Simulation summary

compound  symmetry  system  functional  remark  result
LaPtIn  P-62m  -  r2SCAN  -  resistivity rise at 300 K 0.34 % per K; resistivity at 77 K 14 μΩ cm; resistivity of 8nm wire along best of three axes at 300 K 58 μΩ cm; current weighted mean free path at 300 K 3.4 nm; Drude lifetime at 300 K 6.8 fs; electronic thermal conductivity by Wiedemann Franz at 300 K 11 W/(m K)
NiSi(001) (Pnma)/TiGa3(112) (I4/mmm) interface  -  -  r2SCAN+rVV10  -  work of separation 2.71 J/m²; shortest distance across 2.41 Å; contact potential 0.36 eV
monoclinic Bi2FeGaO6  P21/c, #14  -  r2SCAN+U  -  electrons per atom (filled shells, Bi 6s) 1.8; band centre from the valence band top (filled shells, Bi 6s) -8.45 eV; electrons per atom (filled shells, Bi 6p) 1.3; band centre from the valence band top (filled shells, Bi 6p) -4.01 eV; electrons per atom (filled shells, Fe 3d) 5.7; band centre from the valence band top (filled shells, Fe 3d) -6.06 eV
TlH2F3  C2/c  -  r2SCAN  -  mean Bader basin volume (Tl) 27.6 Å³; mean Bader basin volume (H) 0.9 Å³; mean Bader basin volume (F) 16.0 Å³
tetragonal As2FeRuSr  I-4m2, #119  -  r2SCAN  -  shear modulus 30.3 GPa; Young's modulus 80.6 GPa; Poisson ratio 0.33; density 6.63 g/cm³; hydrostatic bulk modulus 77.6 GPa; universal anisotropy index 0.70
Mg4GeSe5  I4/m  +1% biaxial strain in the (001) plane  PBEsol  -  lowest optical phonon at the zone centre (negative if imaginary) 75.86 cm⁻¹; mean electronic relative permittivity 11.14; long-wavelength refractive index (mean over directions) 3.337
orthorhombic Pt2Sb  Aea2, #41  -  r2SCAN  -  states at the Fermi level 0.47 per eV per atom
rhombohedral Cl8In3K3Mg  R-3m, #166  -  r2SCAN + SOC  -  r2SCAN gap with the coupling 3.46 eV
hexagonal La2O9Ti3  P63/m, #176  -  r2SCAN  -  energy above hull 139 meV/atom; cohesive energy 6.83 eV/atom; density 4.25 g/cm³
rhombohedral SeTe2  R3m, #160  -  r2SCAN + SOC  The undoped crystal's own electrons and holes change the coefficient by 10 μV/K or more up to 10¹⁹ per cm³ at 600 K and up to 10²⁰ at 900 K, and the second set's often at heavier doping and lower temperature too. Those values, of which some even have their sign reversed, hang on the gap, and on giving electrons and holes the same relaxation time. r2SCAN usually makes a gap too narrow. HSE06 gives these bands a gap of 0.41 eV  undoped conductivity over relaxation time (a, 300 K) 0.0052 ×10¹⁸ per Ω m s; undoped conductivity over relaxation time (a, 600 K) 0.40 ×10¹⁸ per Ω m s; undoped conductivity over relaxation time (a, 900 K) 2.5 ×10¹⁸ per Ω m s; undoped conductivity over relaxation time (c, 300 K) 0.0030 ×10¹⁸ per Ω m s; undoped conductivity over relaxation time (c, 600 K) 0.22 ×10¹⁸ per Ω m s; undoped conductivity over relaxation time (c, 900 K) 1.3 ×10¹⁸ per Ω m s
monoclinic Al4AsGa2N5  Cm, #8  -  PET-MAD-S 1.6 (machine-learned potential)  -  shear modulus (Hill average) 100.8 GPa; Young's modulus (Hill average) 251.9 GPa; Poisson's ratio (Hill average) 0.249; Vickers hardness (empirical estimate) 15.23 GPa; longitudinal speed of sound in a polycrystal 8.238 km/s; transverse speed of sound in a polycrystal 4.763 km/s
orthorhombic Au2InZn  Pmmn, #59  -  r2SCAN  -  energy of formation -0.2 eV/atom
triclinic C22H12N4  P-1, #2  V_C defect, 2i site, fractional coordinates 0.04, 0.71, 0.53, in equilibrium with the competing phases the host would decompose into  r2SCAN+rVV10 with HSE06 band edges  -  formation energy with Fermi level at valence band top (charge +1) 0.57 eV; formation energy with Fermi level at valence band top (charge 0) 0.32 eV
rock-salt CaTe  -  -  PBEsol  -  longitudinal speed of sound in a polycrystal 4.088 km/s; transverse speed of sound in a polycrystal 2.386 km/s; elastic Debye temperature 250.2 K
Heusler Fe2SnTi  -  -  LDA  without LO-TO splitting  top optical phonon 276 cm-1
MgZnPb2As4  I-4  +1.2% uniaxial strain along [100]  PBEsol  -  lowest optical phonon at the zone centre (negative if imaginary) 42.99 cm⁻¹